Simulation summary

We ran r2SCAN+D3(BJ) on 6R-TaSe2 [R3m] (+1% uniaxial strain along [11-20], other dimensions held) and found that its D(E) averaged from about 0.2 eV below to about 0.2 eV above E_F is 0.607 states/eV per atom, its E_strain is 1.109 meV per atom and its σ_uniaxial (tensile > 0) is 1.578 GPa.
When tetragonal ordered Mo0.5W0.5S3 [#99] is calculated with r²SCAN, the formation energy is -0.15 eV atom⁻¹.
We ran r2SCAN with spin–orbit coupling on trigonal Y2CClF [#156] and found that its spin-splitting energy ΔE (VB) is 0.00 meV and its spin-orbit-induced spin splitting in the conduction band is 0.00 meV.
We ran r²SCAN on cubic SrAcB12 [#225] and found that its strontium 4d density of states at the Fermi energy per eV per strontium atom is 0.10, its actinium 6d density of states at the Fermi energy per eV per actinium atom is 0.25, its actinium 5f density of states at the Fermi energy per eV per actinium atom is 0.058 and its boron 2p density of states at the Fermi energy per eV per boron atom is 0.042.